With r²SCAN, we obtain for tetragonal Li2CN2 [I4/mmm, #139] a highest infrared-active longitudinal optical mode frequency of 2215 cm-1. Calculations on delafossite AgCoO2 [R-3m, #166] (temperature: 300, grain: 50, mass of: O, mass: 48.0) with Boltzmann equation in r²SCAN+U, with O's mass set to 48 yield a κ_l,avg (300 K, BTE, r2SCAN+U, mass of one element modified) of 50.08 W/(m K), a phonon thermal conductivity κ_ph in the best heat-conducting direction at 300 K with the mass of one atomic species altered (Boltzmann transport, r2SCAN with a Hubbard U correction) of 60.15 W/(m K), a lattice thermal conductivity along the least conductive direction at 300 K (BTE, r2SCAN+U, atomic mass of one element modified) of 29.93 W/(m K), a ratio of highest to lowest directional lattice thermal conductivity at 300 K from the Boltzmann transport equation with r2SCAN+U and a modified atomic mass for one element of 2.01, an average isotopically pure lattice thermal conductivity at 300 K (BTE, r2SCAN+U, atomic mass of one element modified) of 50.66 W/(m K) and an average phonon linewidth-to-frequency ratio at 300 K from the r2SCAN+U Boltzmann transport equation with the mass of one element modified of 0.48 %. Calculations on triclinic Yb2Cu3(TeO3)4Cl4 [P-1, #2] with r²SCAN+U+rVV10 yield a calculated minimum direct band gap of 0.72 eV and a calculated fundamental gap including spin–orbit effects of 0.75 eV. With r²SCAN, we obtain for hexagonal V3N [P6322, #182] (on the lattice of Fe3N) a min. optical phonon freq. at Γ (imag. as negative) of -97.71 cm-1.